Simulation summary

| crystal | symmetry | functional | yttrium 4d occupation number per atom | occupied Y 4d band center relative to the Fermi level [eV] | iridium 5d occupation number per atom | occupied Ir 5d band center relative to the Fermi level [eV] | indium 5s occupation number per atom | occupied In 5s band center relative to the Fermi level [eV] |
|---|---|---|---|---|---|---|---|---|
| Y3Ir3In2Sn | Amm2 | r²SCAN | 2.0 | -2.62 | 8.2 | -2.40 | 1.1 | -6.08 |